| compound | functional | remark | result |
|---|---|---|---|
| amorphous Y63Sc21Zr9Hf7 oxynitride with 25% N | r²SCAN+rVV10 | a learned potential made the glass; this method failed its lab check; its conductivities tend to be low | AF thermal conductivity at 100 K 0.479 W/(m·K); AF thermal conductivity at 150 K 0.654 W/(m·K); AF thermal conductivity at 200 K 0.773 W/(m·K); AF thermal conductivity at 250 K 0.853 W/(m·K); AF thermal conductivity at 400 K 0.971 W/(m·K); AF thermal conductivity at 500 K 1.00 W/(m·K) |
| amorphous Sb39Te61 | r²SCAN+rVV10 | a learned potential made the glass; this method failed its lab check; its conductivities tend to be low | AF thermal conductivity at 100 K 0.151 W/(m·K); AF thermal conductivity at 150 K 0.157 W/(m·K); AF thermal conductivity at 200 K 0.160 W/(m·K); AF thermal conductivity at 250 K 0.161 W/(m·K); AF thermal conductivity at 400 K 0.162 W/(m·K); AF thermal conductivity at 500 K 0.162 W/(m·K) |
| a-Zn-Ge-In-Sn-O (cation ratio Zn:Ge:In:Sn = 58:22:14:6) | r²SCAN+rVV10 | a learned potential made the glass; this method failed its lab check; its conductivities tend to be low | AF thermal conductivity at 100 K 0.438 W/(m·K); AF thermal conductivity at 150 K 0.557 W/(m·K); AF thermal conductivity at 200 K 0.634 W/(m·K); AF thermal conductivity at 250 K 0.684 W/(m·K); AF thermal conductivity at 400 K 0.762 W/(m·K); AF thermal conductivity at 500 K 0.785 W/(m·K) |
| a-Zr-Hf-Nb-Y-O (cation ratio Zr:Hf:Nb:Y = 36:26:23:15) | r²SCAN+rVV10 | a learned potential made the glass; this method failed its lab check; its conductivities tend to be low | AF thermal conductivity at 600 K 1.09 W/(m·K) |
| amorphous boron-carbon (44 at.% B and 56 at.% C, 2.977 g/cc) | r²SCAN+rVV10 | a learned potential made the glass; the glass is under strong stress; this method failed its lab check; its conductivities tend to be low | AF thermal conductivity at 100 K 0.476 W/(m·K); AF thermal conductivity at 150 K 0.918 W/(m·K); AF thermal conductivity at 200 K 1.36 W/(m·K); AF thermal conductivity at 250 K 1.74 W/(m·K); AF thermal conductivity at 400 K 2.53 W/(m·K); AF thermal conductivity at 500 K 2.83 W/(m·K) |
| amorphous antimony-tellurium (32 at.% Sb and 68 at.% Te) | r²SCAN+rVV10 | a learned potential made the glass; this method failed its lab check; its conductivities tend to be low | AF thermal conductivity at 100 K 0.162 W/(m·K); AF thermal conductivity at 150 K 0.168 W/(m·K); AF thermal conductivity at 200 K 0.171 W/(m·K); AF thermal conductivity at 250 K 0.172 W/(m·K); AF thermal conductivity at 400 K 0.173 W/(m·K); AF thermal conductivity at 500 K 0.174 W/(m·K) |
| a-Al-Si-Hf-Ta-O (cation ratio Al:Si:Hf:Ta = 43:21:18:18) | r²SCAN+rVV10 | a learned potential made the glass; this method failed its lab check; its conductivities tend to be low | AF thermal conductivity at 600 K 0.979 W/(m·K) |
| a-In-Hf-O (cation ratio In:Hf = 72:28) | r²SCAN+rVV10 | a learned potential made the glass; this method failed its lab check; its conductivities tend to be low | AF thermal conductivity at 100 K 0.442 W/(m·K); AF thermal conductivity at 150 K 0.592 W/(m·K); AF thermal conductivity at 200 K 0.699 W/(m·K); AF thermal conductivity at 250 K 0.773 W/(m·K); AF thermal conductivity at 400 K 0.885 W/(m·K); AF thermal conductivity at 500 K 0.918 W/(m·K) |
| amorphous germanium-selenium (16 at.% Ge and 84 at.% Se) | r²SCAN+rVV10 | a learned potential made the glass; this method failed its lab check; its conductivities tend to be low | AF thermal conductivity at 100 K 0.118 W/(m·K); AF thermal conductivity at 150 K 0.125 W/(m·K); AF thermal conductivity at 200 K 0.127 W/(m·K); AF thermal conductivity at 250 K 0.129 W/(m·K); AF thermal conductivity at 400 K 0.131 W/(m·K); AF thermal conductivity at 500 K 0.131 W/(m·K) |
| amorphous antimony-selenium (26 at.% Sb and 74 at.% Se) | r²SCAN+rVV10 | this method failed its lab check; its conductivities tend to be low | AF thermal conductivity at 100 K 0.142 W/(m·K); AF thermal conductivity at 150 K 0.149 W/(m·K); AF thermal conductivity at 200 K 0.152 W/(m·K); AF thermal conductivity at 250 K 0.153 W/(m·K); AF thermal conductivity at 400 K 0.155 W/(m·K); AF thermal conductivity at 500 K 0.155 W/(m·K) |
| amorphous Si51La30Zr19 oxynitride with 35% N | r²SCAN+rVV10 | a learned potential made the glass; this method failed its lab check; its conductivities tend to be low | AF thermal conductivity at 600 K 0.860 W/(m·K) |
| amorphous germanium-antimony-selenium (24 at.% Ge, 38 at.% Sb and 38 at.% Se) | r²SCAN+rVV10 | a learned potential made the glass; this method failed its lab check; its conductivities tend to be low | AF thermal conductivity at 100 K 0.148 W/(m·K); AF thermal conductivity at 150 K 0.156 W/(m·K); AF thermal conductivity at 200 K 0.159 W/(m·K); AF thermal conductivity at 250 K 0.160 W/(m·K); AF thermal conductivity at 400 K 0.162 W/(m·K); AF thermal conductivity at 500 K 0.162 W/(m·K) |
| amorphous antimony-tellurium-selenium (15 at.% Sb, 10 at.% Te and 75 at.% Se) | r²SCAN+rVV10 | a learned potential made the glass; this method failed its lab check; its conductivities tend to be low | AF thermal conductivity at 100 K 0.134 W/(m·K); AF thermal conductivity at 150 K 0.140 W/(m·K); AF thermal conductivity at 200 K 0.142 W/(m·K); AF thermal conductivity at 250 K 0.143 W/(m·K); AF thermal conductivity at 400 K 0.145 W/(m·K); AF thermal conductivity at 500 K 0.145 W/(m·K) |
| a-C:H (26 at.% H, 2.630 g/cc) | r²SCAN+rVV10 | a learned potential made the glass; the glass is under strong stress; this method failed its lab check; its conductivities tend to be low | AF thermal conductivity at 100 K 0.421 W/(m·K); AF thermal conductivity at 150 K 0.784 W/(m·K); AF thermal conductivity at 200 K 1.15 W/(m·K); AF thermal conductivity at 250 K 1.47 W/(m·K); AF thermal conductivity at 400 K 2.19 W/(m·K); AF thermal conductivity at 500 K 2.48 W/(m·K) |
| amorphous Si-doped Al2O3 (13 cation % Si) | r²SCAN+rVV10 | a learned potential made the glass; this method failed its lab check; its conductivities tend to be low | AF thermal conductivity at 600 K 1.74 W/(m·K) |
| a-Hf-Sc-O (cation ratio Hf:Sc = 65:35) | r²SCAN+rVV10 | a learned potential made the glass; this method failed its lab check; its conductivities tend to be low | AF thermal conductivity at 600 K 1.01 W/(m·K) |
| a-Si28.4Zr8O45.2N18.4 | r²SCAN+rVV10 | a learned potential made the glass; this method failed its lab check; its conductivities tend to be low | AF thermal conductivity at 100 K 0.407 W/(m·K); AF thermal conductivity at 150 K 0.583 W/(m·K); AF thermal conductivity at 200 K 0.712 W/(m·K); AF thermal conductivity at 250 K 0.807 W/(m·K); AF thermal conductivity at 400 K 0.981 W/(m·K); AF thermal conductivity at 500 K 1.04 W/(m·K) |
| amorphous La51Al34Zr15 oxide | r²SCAN+rVV10 | a learned potential made the glass; this method failed its lab check; its conductivities tend to be low | AF thermal conductivity at 600 K 0.908 W/(m·K) |
| amorphous Pb-doped TeO2 (10 cation % Pb) | r²SCAN+rVV10 | a learned potential made the glass; this method failed its lab check; its conductivities tend to be low | AF thermal conductivity at 600 K 0.555 W/(m·K) |
| amorphous Al88Hf12 oxide | r²SCAN+rVV10 | a learned potential made the glass; this method failed its lab check; its conductivities tend to be low | AF thermal conductivity at 600 K 1.59 W/(m·K) |
| amorphous As11Se61Te28 | r²SCAN+rVV10 | a learned potential made the glass; this method failed its lab check; its conductivities tend to be low | AF thermal conductivity at 100 K 0.129 W/(m·K); AF thermal conductivity at 150 K 0.135 W/(m·K); AF thermal conductivity at 200 K 0.137 W/(m·K); AF thermal conductivity at 250 K 0.138 W/(m·K); AF thermal conductivity at 400 K 0.139 W/(m·K); AF thermal conductivity at 500 K 0.139 W/(m·K) |
| a-Ta-Ti-La-O (cation ratio Ta:Ti:La = 50:30:20) | r²SCAN+rVV10 | a learned potential made the glass; this method failed its lab check; its conductivities tend to be low | AF thermal conductivity at 600 K 0.910 W/(m·K) |
| a-Hf-Al-Ta-O (cation ratio Hf:Al:Ta = 70:23:7) | r²SCAN+rVV10 | a learned potential made the glass; this method failed its lab check; its conductivities tend to be low | AF thermal conductivity at 600 K 0.978 W/(m·K) |
| a-Ta-Ge-O (cation ratio Ta:Ge = 74:26) | r²SCAN+rVV10 | a learned potential made the glass; this method failed its lab check; its conductivities tend to be low | AF thermal conductivity at 600 K 0.757 W/(m·K) |